crystal & space group & system & theory & remark & result & measured \\
\hline
rubidium thallium niobium bromide (RbTl$_{2}$NbBr$_{8}$) & #10 & - & r2SCAN+rVV10 & - & electrons per atom (filled shells, Rb 4p) 6.0; band centre from the valence band top (filled shells, Rb 4p) -10.18 eV; electrons per atom (filled shells, Tl 6s) 1.9; band centre from the valence band top (filled shells, Tl 6s) -3.83 eV; electrons per atom (filled shells, Tl 6p) 0.9; electrons per atom (filled shells, Nb 4d) 3.6 & - \\
BaMoB$_{2}$O$_{6}$ & #2 & - & r2SCAN+U & - & elastic constant (C11) 262 GPa; elastic constant (C12) 79.1 GPa; elastic constant (C13) 79.6 GPa; elastic constant (C22) 236 GPa; elastic constant (C23) 79.2 GPa; elastic constant (C33) 88.2 GPa & - \\
manganese iron germanide (MnFe$_{14}$Ge) & #65 & - & r²SCAN & - & log moment slope with log volume 0.83; hydrostatic bulk modulus 144 GPa & - \\
intermetallic MnCu$_{2}$Al$_{3}$ & #65 & - & HSE06 & doubtful: it relaxed to a cell whose proportions differ from the given one's by over 8% & calculated band gap 0.00 eV & - \\
vanadium aluminum carbide (V$_{3}$Al$_{2}$C) & #213 & - & r²SCAN & - & colour CIELAB (L*) 76; colour CIELAB (a*) 1; colour CIELAB (b*) 0.00; colour CIELAB (C*) 1 & - \\
intermetallic LaNi$_{2}$Al$_{2}$ & #70 & - & r²SCAN & - & states at the Fermi level 0.63 per eV per atom & - \\
MnS & I-4m2 & - & r²SCAN & - & largest spin moment on one atom 4.270 μB & MnS (α, Fm-3m): ordered moment = 5 μB (for Mn, low temperature, neutron diffraction) \\
(10$\bar{1}$)-oriented intermetallic Ba$_{4}$Pt surface & #10 & outermost layer Ba, subsurface Ba & r2SCAN+rVV10 & - & outer atoms move out from slab middle (Ba) 0.08 Å & - \\